formula	symmetry	functional	average volume per atom [Å3/atom]
SrBi2O4	C2/m	r2SCAN+rVV10	17.8